According to r2SCAN, MgFe2Pd9 [I4/mmm] (remark: another spin order may be lower) has a total magnetic moment of 9.17 μB/formula unit.
At the r2SCAN+U level, W$_{12}$Y$_{11}$SiO$_{48}$ [P1] (remark: the magnetic order is undecided) shows a magnetic moment of 13.00 μB per formula unit.
According to r2SCAN+U, Rh$_2$Ga$_2$MnCu$_3$O$_9$ [P$\bar{6}$m2] (remark: the magnetic order is undecided) has a net magnetic moment per f.u. of 0.00 μ_B.
At the PBEsol level, Co$_6$WTa [P4/mmm] (remark: doubtful) shows a magnetic moment of 0.00 μB/formula unit.
According to TPSS, LuSmCl$_6$ [P$\bar{6}$] (remark: another spin order may be lower) has a total spin moment of 5.00 μB per formula unit.
At the r2SCAN level, seifertite (SiO$_2$) [Pbcn] shows a net moment per formula unit of 0.00 μB.
According to r2SCAN+rVV10, PbAgF$_3$ [Pnma] has a magnetic moment of 0.00 μB/formula unit.
At the PBEsol level, TiZrSi$_2$ [Pmn2$_1$] shows a net magnetic moment of 0.00 μB/formula unit.
According to HSE06, Zr$_3$O$_3$N$_2$ [Cmcm] has a magnetic moment of 0.00 μB/formula unit.
According to r2SCAN, InScSr$_3$Sb$_4$ [Pnnm] has a total spin moment of 0.00 μB per formula unit.
According to HSE06, SbAs$_3$O$_6$ [P4$_3$32] has a net magnetic moment of 0.00 μB/formula unit.
According to r2SCAN+rVV10, AuTi$_3$Sb$_5$ [P2$_1$/m] has a net magnetic moment of 0.00 μB per formula unit.
According to PBEsol, RuCo2Ni [P4/mmm] (remark: not the ground state) has a magnetic moment of 2.71 μB/formula unit.
According to r2SCAN, CsAg2F6 [I422] has a total magnetic moment of 0.00 μB per formula unit.
According to r2SCAN+rVV10, NbS$_3$ [P2$_1$/m] has a net moment per formula unit of 0.00 μB.
According to r2SCAN+rVV10, LiUO$_5$B [P1] has a total magnetic moment per formula unit of 0.00 μB.
At the r2SCAN+rVV10 level, 2H-VS2 [P63/mmc] shows a total spin moment per formula unit of 0.00 μB.
At the r2SCAN level, ZnMo$_2$B$_2$ [P4/mbm] shows a net moment per formula unit of 0.00 μB.
At the HSE06 level, NiPtCo$_4$ [Pmm2] (remark: another spin order may be lower) shows a total spin moment per formula unit of 9.43 μB.
According to r2SCAN+rVV10, VSi$_2$O$_6$ [P$\bar{1}$] (remark: the magnetic order is undecided) has a magnetic moment per formula unit of 1.00 μB.
According to r2SCAN, NbFeRuSn [F-43m] has a total moment μ$_{tot}$ of 0.00 μB per formula unit.
At the r2SCAN level, MgCa$_3$Ba$_4$Na$_2$B$_6$N$_{12}$ [C2/m] shows a net magnetic moment per f.u. of 0.00 μ_B.
According to PBE+U, PtCoBa$_3$O$_6$ [C2/c] (remark: another spin order may be lower) has a magnetic moment of 3.00 μB/formula unit.
At the PBEsol level, CrAgSeTe [R3m] (remark: another spin order may be lower) shows a total spin moment per formula unit of 3.0 μB.
At the r2SCAN level, D019 GaMn$_3$ shows a magnetic moment of 3.83 μB per formula unit.
According to HSE06, CrCa$_5$Se$_6$ [C2/m] (remark: another spin order may be lower) has a total spin moment of 4.00 μB per formula unit.
At the r2SCAN+U level, Mn3O4 [Cmmm] shows a net magnetic moment of 0.00 μB per formula unit.
According to r2SCAN+rVV10, TaCuO$_2$F$_2$ [Cmcm] has a magnetic moment per formula unit of 0.00 μB.
At the r2SCAN level, Re$_3$CrB$_2$ [Pmc2$_1$] shows a net magnetic moment per f.u. of 0.00 μ_B.
According to r2SCAN+rVV10, BiSeCl [Pnma] has a net moment of 0.00 μB/formula unit.
At the PBE+U level, Sn$_6$EuNa$_3$K [P6$_3$/mmc] (remark: another spin order may be lower) shows a total moment μ$_{tot}$ of 6.92 μB per formula unit.
According to r2SCAN+rVV10, HgTlSb [P63/mmc] has a magnetic moment of 0.00 μB per formula unit.